r2SCAN, against HSE06's band edges gives a v_O center in Ca2HfO4 (calcium hafnium oxide) [Pbam, no. 55] a defect's deepest level, from the nearer band edge of 2.31 eV.